DFT results

| Crystal | Symmetry | Method | Bulk modulus [GPa] |
|---|---|---|---|
| LiYGa4 | P-6m2 | r2SCAN | 68 |